Calculated properties

With PET-OMat-S (machine-learned potential), we obtain for Ti6BSi2 (P-62m) a unit-cell volume of 132.5 Å³ and a number of atoms in the cell of 9.
Calculations on In2O3 (Pbca) with PBEsol yield a unit-cell volume of 501.3 Å³ and a number of atoms in the cell of 40.
With MS2, we obtain for claudetite (As2O3) a volume of the unit cell of 334.4 Å³, a number of atoms in the cell of 20 and a volume per atom of 16.72 Å³.
With AM05, we obtain for MnN (Fm-3m) a unit-cell volume (Z = 4) of 66.13 Å³.
With HSE06+D3, we obtain for Tl4PbTe3 (I4/mcm) a cell volume V (Z = 4) of 978.2 Å³ and a volume per atom of 30.57 Å³.
Calculations on ZnCdGa4O8 (C2/m) with r2SCAN+D3(BJ)-ATM yield a unit cell volume of 301.2 Å³ and a number of formula units Z of 2.
Calculations on Co3NiSi8 (Pm-3m) with PET-OMat-S (machine-learned potential) yield a unit-cell volume (Z = 1) of 154.1 Å³ and a volume per atom of 12.84 Å³.
Calculations on MgZn4CuO6 (P3m1) with MACE-MPA-0 (machine-learned potential) yield a unit cell volume (Z = 1) of 147.3 Å³.
Calculations on TlTaW2Se6 (P-62m) with r2SCAN+rVV10 yield a unit-cell volume (Z = 1) of 247.4 Å³.
Calculations on Zn6S5Se (C2/m) with PET-OMAD-S (machine-learned potential) yield a unit cell volume of 389.0 Å³ and a number of formula units Z of 2.
With MACE-MPA-0 (machine-learned potential), we obtain for cubic perovskite BaRuO3 a cell volume (Z = 1) of 67.10 Å³ and a volume per atom of 13.42 Å³.
Calculations on C6H10Cl4N4Sn (P-1) with r2SCAN+D3(BJ) yield a unit cell volume of 336.2 Å³ and a number of atoms in the cell of 25.
Calculations on InSnBi (F-43m) with PET-OMAD-S (machine-learned potential) yield a unit cell volume of 388.5 Å³, a number of formula units Z of 4 and a volume per atom of 32.37 Å³.
With r2SCAN+D3(BJ)-ATM, we obtain for CaAu2In (I4/mmm) a conventional cell volume (Z = 2) of 167.7 Å³ and a volume per atom of 20.96 Å³.
With PET-OMat-S (machine-learned potential), we obtain for PdNi2AuIn2 (Cmmm) a volume of the unit cell (12 atoms) of 219.8 Å³.
Calculations on Li2ZrMoO6 (R3) with MACE-MPA-0 (machine-learned potential) yield a unit cell volume (hexagonal axes, 30 atoms) of 337.8 Å³.
Calculations on Pa2CBr (R-3m) with r2SCAN+rVV10 yield a unit-cell volume (hexagonal axes) of 236.8 Å³ and a number of formula units Z of 3.
Calculations on KEu2F8 (C2/m) with r²SCAN yield a volume of the conventional unit cell (22 atoms) of 318.6 Å³ and a volume per atom of 14.48 Å³.
With PET-OMAD-S+D3(BJ) (machine-learned potential), we obtain for WMoS2Te2 (P2/m) a volume of the unit cell of 234.2 Å³ and a number of atoms in the cell of 12.
With r2SCAN+rVV10, we obtain for LiNi2Al (P4/mmm) a unit cell volume (4 atoms) of 44.30 Å³ and a volume per atom of 11.07 Å³.
Calculations on MgNbCo2 (Fm-3m) with PBEsol yield a unit cell volume (Z = 4) of 212.9 Å³.
With r²SCAN, we obtain for Ti4CBi2 (I4/mmm) a volume of the conventional unit cell (Z = 2) of 261.2 Å³.
Calculations on Ba4S3Te (Pmmm) with r²SCAN yield a volume of the unit cell (8 atoms) of 287.4 Å³.
Calculations on KCuP2S6 (P1) with r²SCAN yield a cell volume of 223.0 Å³ and a number of atoms in the cell of 10.